Pt3Ni3GeSi5 [P4mm]
functional: optB86b-vdW
cell volume V (12 atoms): 162.9 Å³

ScZrN [P-6m2]
functional: HISS+SOC
cell volume V (Z = 2): 94.80 Å³

INi₂Pr₂ [#194]
functional: PET-OMat-S (machine-learned potential)
cell volume V: 256.7 Å³
number of formula units Z: 2

MgTa2O6 [Amm2]
functional: DFT-PBEsol
cell volume V: 308.1 Å³
number of atoms in the cell: 18
volume per atom: 17.11 Å³

Al₂IrLa [#63]
functional: DFT-PBEsol
cell volume V: 322.2 Å³
number of formula units Z: 4
volume per atom: 20.14 Å³

Al₃NiRhRu [#99]
functional: r2SCAN+rVV10
cell volume V: 76.17 Å³
number of atoms in the cell: 6
volume per atom: 12.70 Å³

Mg3Y3AuSi2 [P-62m]
functional: PET-MAD-S 1.6 (machine-learned potential)
cell volume V (Z = 1): 195.4 Å³

C₃NbTa₅ [#8]
functional: PET-MAD-S 1.6 (machine-learned potential)
cell volume V: 249.7 Å³
number of atoms in the cell: 18

Sb₄Se₈Si [#216]
functional: MS2
cell volume V (52 atoms): 1506 Å³

OSi₆ [#162]
functional: rev-vdW-DF2
cell volume V (7 atoms): 98.94 Å³

NbO₄Sr₂ [#139]
functional: MACE-MPA-0 (machine-learned potential)
cell volume V (Z = 2): 210.0 Å³

As₇Ca₄Sn [#8]
functional: SevenNet-l3i5 (machine-learned potential)
cell volume V (Z = 2): 583.2 Å³